Task: estimate the r²SCAN result for Au<sub>2</sub>MgY<sub>2</sub> (space group P4/mbm, No. 127).
Answer: electronic density of states N(E<sub>F</sub>) with SO coupling 0.79 per eV per atom